Calculated properties

Compound & Symmetry & System & Functional & Median free path (heat carriers) [nm] & Median speed (heat carriers) [km/s] & Median lifetime (heat carriers) [ps] \\
\hline
CdGeAsP & I212121 & at 600 K & DFT-r2SCAN & 100 & 2.3 & 40 \\
MgSeO3 & Pnma & at 600 K & DFT-r2SCAN & 10 & 3.2 & 2.8 \\
YbBi2O4Cl & P4/mmm & at 300 K & DFT-r2SCAN & 26 & 2.1 & 12 \\
Mg2TaMoO6 & R3 & at 300 K & r2SCAN+U & 75 & 3.5 & 16 \\
Ca5Ga2N4 & Cmce & at 300 K & DFT-r2SCAN & 46 & 3.4 & 11 \\
NaSr2PuO6 & P21/c & at 600 K & DFT-r2SCAN & 8.1 & 2.4 & 3.4 \\
La(CN2)Cl & P21/m & at 300 K & DFT-r2SCAN & 17 & 2.7 & 6.3 \\
Cd2Si2AsP3 & C2 & at 600 K & DFT-r2SCAN & 160 & 2.9 & 47 \\